DFT results

With PBEsol, we obtain for Ca₂SeTe (No. 187) a cell volume V of 114.0 Å³ and a number of formula units Z of 1.
With r2SCAN, we obtain for CrPd₆Cu₃ (No. 11) a unit-cell volume of 278.0 Å³, a number of atoms in the cell of 20 and a volume per atom of 13.90 Å³.